r²SCAN shifted to the HSE06 gap + spin-orbit coupling run on BiSF in #194 finished: refractive index at 589 nm (across c) = 3.52, refractive index at 589 nm (along c) = 4.65
HSE06 run on hexagonal lanthana in #164, missing O atom next to a missing La atom (VO–VLa) (remark: v_La–v_O(-5) may not be converged) finished: transition level above valence band (-3/-5) = 5.27 eV, transition level below conduction band (-3/-5) = 0.04 eV
r2SCAN run on (10-1) CrScY2S6 surface in #14, terminated by S over S and S finished: surface energy = 0.9 J/m²
r²SCAN+rVV10 run on Nb3Sn(100) on a Cu(100) substrate, lattice match 2 finished: work of separation = 3.07 J/m², shortest distance across = 2.49 Å, contact potential = -0.263 eV